{"formula": "SnSbSe3", "sg": "R3m", "xc": "isotropic Eliashberg theory in PBEsol", "isotropic Migdal–Eliashberg critical temperature [K]": 6.1}
{"formula": "trigonal intermetallic Mo2Tc", "sg": "#164", "xc": "isotropic Eliashberg theory in r²SCAN", "isotropic Migdal–Eliashberg critical temperature [K]": 22.7}